Simulation summary

Calculations on the Fe-Mn compound Fe2Mn [I4/mmm, no. 139] with PBEsol (remark: doubtful) yield a cell volume V of 62.35 Å³ and a number of formula units Z of 2.
Calculations on the tantalum sulfide Ta2S5 [Cmmm, no. 65] with r2SCAN yield a cell volume V (14 atoms) of 344.0 Å³.
Calculations on Ba2STe [P4/mmm, no. 123] with vdW-DF-C09 yield a cell volume V of 148.1 Å³ and a number of formula units Z of 1.
With SG4, we obtain for the Pt-Ag-Au compound Pt2Ag3Au3 [Fmmm, no. 69] a cell volume V of 518.7 Å³ and a number of formula units Z of 4.
Calculations on the indium gallium vanadium oxide In3GaV4O16 [C2, no. 5] with r2SCAN yield a cell volume V of 513.5 Å³ and a number of formula units Z of 2.
With r2SCAN, we obtain for the yttrium magnesium germanide Y2MgGe2 [P4/mbm, no. 127] a cell volume V of 223.8 Å³, a number of atoms in the cell of 10 and a volume per atom of 22.38 Å³.
Calculations on the hafnium titanium vanadium oxide HfTiV2O8 [Cmmm, no. 65] with MACE-MPA-0 (machine-learned potential) yield a cell volume V of 266.1 Å³ and a number of formula units Z of 2.
Calculations on the lutetium hafnium carbide Lu2HfC2 [Immm, no. 71] with r2SCAN+SOC yield a cell volume V (10 atoms) of 166.6 Å³ and a volume per atom of 16.66 Å³.
Calculations on the Hf-Sn compound Hf3Sn [Pm-3n, no. 223] with PET-MAD-S 1.6 (machine-learned potential) yield a cell volume V (8 atoms) of 172.6 Å³.
Calculations on magnesium orthostannate (Mg2SnO4) [Cmc2_1, no. 36] with r2SCAN yield a cell volume V of 297.9 Å³ and a number of atoms in the cell of 28.
With MACE-MPA-0 (machine-learned potential), we obtain for MgCu2ZnO4 [Pmmm] a cell volume V of 77.84 Å³ and a number of atoms in the cell of 8.
With OFR2, we obtain for zinc metavanadate (ZnV2O6) [Amm2, no. 38] a cell volume V (18 atoms) of 266.1 Å³.